Task: estimate the the bands' velocities (r2SCAN, with PBEsol's spin-orbit correction) result for MgRh$_2$PdBi$_2$ in Cmmm, orthorhombic (spin-orbit: if heavy).
Answer: ħω_p (r2SCAN, incl. any SOC correction) 3.88 eV

Task: estimate the the bands' velocities (r2SCAN, with PBEsol's spin-orbit correction) result for Mg8GeSb in P4mm (spin-orbit: if heavy).
Answer: ħω_p (r2SCAN, incl. any SOC correction) 4.41 eV

Q: What does the bands' velocities (r2SCAN, with PBEsol's spin-orbit correction) give for Ti3Ta2C4 in C2/m (spin-orbit: if heavy)?
A: The ħω_p (r2SCAN, incl. any SOC correction) is 2.89 eV.

Q: What does the bands' velocities (r2SCAN, with PBEsol's spin-orbit correction) give for Ta$_3$W in Immm, orthorhombic?
A: The ħω_p (r2SCAN, incl. any SOC correction) is 6.52 eV.